Calculated properties

Formula & Space group & Functional & Log moment slope with log volume & Hydrostatic bulk modulus [GPa] \\
\hline
VFeCoGe & F-43m & DFT (r2SCAN) & 3.38 & 215 \\
CsNi2F6 & Fd-3m & r2SCAN+U & 0.30 & 69.1 \\
nickel gallium silicide Ni$_{12}$Ga$_3$Si & P4/mmm, tetragonal & DFT (r2SCAN) & 1.20 & 211 \\
ordered Sr$_{0.5}$Ca$_{0.5}$N$_2$ & C2, monoclinic & DFT (r2SCAN) & 1.18 & 68.3 \\